Calculated properties

## CuTiF6 (I4/mmm)
r²SCAN results
nearest-neighbour Ti–F distance: 1.84 Å
nearest-neighbour Cu–F distance: 1.91 Å